Within HSE06 with spin–orbit coupling, valence-band holes in Bi(HSeO3)(SeO3) in No. 9 is found to have a S (300 K, doping 1e+18 cm⁻³) of 711 μV/K, a S (300 K, doping 1e+19 cm⁻³) of 513 μV/K, a S (300 K, doping 1e+20 cm⁻³) of 315 μV/K and a S (300 K, doping 1e+21 cm⁻³) of 127 μV/K.
Within HSE, Ni_Si in Hf0.1818Si0.1818N0.1818O0.4545 glass (remark: this method failed its lab check in oxides; a learned potential made the glass) is found to have a standard deviation of the (-1/-2) trap level above E_V among sites of 0.19 eV and a standard deviation of the (-2/-3) trap level above E_V among sites of 0.50 eV.
Within r2SCAN+U, the manganese indium oxide MnInO3 in No. 194 is found to have an energy above the convex hull of 7 meV per atom and a density ρ of 6.22 g/cc.
Within r2SCAN with spin–orbit coupling, C17H14ClFN2O in P-1 is found to have a spin splitting of the valence band of 0.00 meV, a spin-splitting parameter α of the valence band of 0.00 eV Å, a SOC-induced conduction-band spin splitting of 0.00 meV and a CB spin-splitting coefficient α of 0.00 eV Å.
the sodium platinum oxide NaPt3O6 in No. 65 was studied in r²SCAN, where its total m_s (with SOC) equals 0.70 μB per formula unit.
Within DFT-LDA, InPOS3 in No. 1 is found to have an effective mass of electrons of 0.39 m₀.
MgZr3Fe8 intermetallic in No. 160 was studied in r2SCAN with spin–orbit coupling, where its spin-only magnetisation equals 0.96 T.
the lutetium aluminum nitride Lu4Al3N7 in No. 160 was studied in PET-OMat-S (machine-learned potential), where its lowest ω_opt(Γ) (< 0 if imaginary) equals 51.92 cm^-1.
Within r²SCAN, the strontium platinum phosphide SrPtP2 in No. 63 is found to have an ε_1 at 633 nm of 8.6 and a dielectric loss factor ε″ at 633 nm wavelength of 11.
C5H13Cl3N2Mg in P21 was studied in DFT-LDA, where its hole effective mass (harmonic mean over directions) equals 5.108 m₀.
Within r²SCAN, the titanium bismuth antimonide Ti8BiSb2 in No. 12 is found to have an occupation n_3d per Ti atom of 3.0, a barycentre of the filled part of the Ti 3d band referenced to the Fermi energy of -1.41 eV, an occupation n_6s per Bi atom of 1.6, a barycentre of the filled part of the Bi 6s band referenced to the Fermi energy of -12.10 eV, an occupation n_6p per Bi atom of 3.8 and a barycentre of the filled part of the Bi 6p band referenced to the Fermi energy of -3.98 eV.
LaAg2In in Fm-3m was studied in r²SCAN, where its density ρ equals 8.35 g/cc, its formation energy ΔE_cp relative to the most competing phases equals 15 meV per atom, its cohesive energy equals 3.42 eV/atom and its total density of states (TDOS) at E_F equals 0.36 per eV per atom.
Within GGA-PBEsol, CsCd2 intermetallic in No. 74 is found to have a lowest ω_opt(Γ) (< 0 if imaginary) of 22.82 cm^-1.
Within r2SCAN with HSE06 band edges, Cu_Te in Cu10Te4S13 in No. 8 (Wyckoff position 2a (0.21, 0, 0.53)) is found to have a number of unpaired spins in charge state 0 of 3 and a number of unpaired spins in charge state -2 of 1.
ZrAu intermetallic in No. 129 was studied in r²SCAN, where its Bader volume averaged over Zr sites equals 16.6 Å³ and its Bader volume averaged over Au sites equals 22.7 Å³.
Within AMSET without the carriers' screening of phonons (r2SCAN's bands fitted to HSE06's, with spin-orbit coupling), TiGeO3 in No. 148 is found to have a μ_h (AMSET, 900 K) of 8 cm²/Vs, an AMSET power factor S²σ at optimal hole doping at 900 K of 3.0 μW/(cm K²), a Seebeck coefficient calculated with AMSET at 900 K and a hole concentration of 10¹⁹ cm⁻³ of 335 μV/K, a ZT_max (p-type, T = 900 K, κ_ph assumed) of 0.22, a hole drift mobility along the second-best axis at T = 900 K from AMSET of 10 cm²/Vs and a Fröhlich scattering rate for holes in the pristine material at 900 K of 325.7 per ps.
Within r²SCAN, MnAl2Ge in Cmcm is found to have a bulk modulus K of 100 GPa.
Si_Al (site 4 of 6) in ordered Sc0.25Al0.75N in No. 156 (1 out of 18) was studied in HSE12s (remark: doubtful: the moment doesn't fit the electron count, so bands are partly filled on this k-mesh), where its computed max. energy gap near E_F equals 3.877 eV, its computed occupied-unoccupied gap equals 0.000 eV, its total spin moment m_s of the cell equals 0.556 μ_B and its maximum site-projected spin moment equals 0.112 μ_B.
ThGeS4 in No. 141 was studied in r2SCAN+rVV10, where its computed band gap equals 1.26 eV.
Within r²SCAN, SrMgGaAl2 in Imm2 is found to have an occupation n_4s per Ga atom of 1.3, a barycentre of the filled part of the Ga 4s band referenced to the Fermi energy of -6.68 eV, an occupation n_4p per Ga atom of 2.9, a barycentre of the filled part of the Ga 4p band referenced to the Fermi energy of -2.31 eV, an occupation n_3p per Al atom of 2.6 and a barycentre of the filled part of the Al 3p band referenced to the Fermi energy of -2.61 eV.
Within r²SCAN, the strontium zinc silicide SrZnSi in No. 194 is found to have a lowest ω_opt(Γ) (< 0 if imaginary) of 88.94 cm^-1.
Tl2Co(H2P2O7)2·2H2O in No. 2 was studied in r2SCAN+U shifted to the HSE06 gap, where its RI at 589 nm (vibration direction 38° from a) equals 1.64, its n(589 nm) at 29° from the b axis equals 1.64 and its refractive index at 24° from [001] at a wavelength of 589 nm equals 1.68.
Within r2SCAN+rVV10 with HSE06 band edges, IrF3(10-11) on AlGaN2(010) [wurtzite (10-10)] is found to have a band offset VBM(IrF3) − VBM(AlGaN2) of 0.26 eV and a band offset CBM(IrF3) − CBM(AlGaN2) of -0.90 eV.
Within r²SCAN, Vac_Ru^0 in Zr3CoRu2 intermetallic in No. 123 (μ_Ru at the Ru-rich limit) is found to have a formation energy before relaxation of 2.32 eV and a change in net magnetic moment of -0.7 μ_B.
CsSnBO3 in No. 198 was studied in r²SCAN, where its O quadrupolar coupling magnitude equals 3.60 MHz and its highest ν_NQR(O) equals 1.05 MHz.
Within r2SCAN+rVV10, SiH4 in C2/c is found to have an effective mass of electrons of 0.67 m₀.
Mn4GaC2As in No. 187 (at 4.5 GPa) was studied in MACE-MPA-0 (machine-learned potential), where its volume equals 10.5 Å^3/atom.
Within r²SCAN, the hafnium ruthenium antimonide Hf5Ru6Sb in No. 71 is found to have a DOS at E_F with SOC of 0.42 per eV per atom.
Within r²SCAN, Hf2Co2Cu in Immm is found to have a rigidity modulus of 51.5 GPa, a modulus of elasticity in tension of 140 GPa, a Poisson's ratio (μ) of 0.36, a density ρ of 11.9 g/cc, a hydrostatic bulk modulus of 162 GPa and a universal anisotropic index of 0.36.
B6PAs3Sb2 in No. 156 was studied in r²SCAN, where its computed smallest direct gap equals 1.351 eV.
MoGaAl4 intermetallic in No. 182 was studied in r²SCAN, where its ⟨q_Bader⟩(Mo) equals -1.45 e, its ⟨q_Bader⟩(Ga) equals -0.76 e and its ⟨q_Bader⟩(Al) equals 0.55 e.
ScNiZn intermetallic in No. 62 was studied in r²SCAN, where its worst-axis ρ_0λ equals 31.6 ×10⁻¹⁶ Ω m².